DFT results

tetragonal W2Ru in P4/mmm, no. 123 was studied in r2SCAN+SOC, where its unit cell volume equals 91.61 Å³ and its number of atoms in the cell equals 6.
Within r2SCAN+rVV10, hexagonal Cs3Er2I9 in P6_3/mmc, no. 194 is found to have a volume of the unit cell of 1257 Å³ and a number of atoms in the cell of 28.
Within HSE06, tetragonal Mg3W2N6 in I4/mmm, no. 139 is found to have a volume of the unit cell (22 atoms) of 263.1 Å³.
Within r2SCAN, triclinic WNi6Pt2 in P-1, no. 2 is found to have a cell volume V (Z = 2) of 218.9 Å³ and a volume per atom of 12.16 Å³.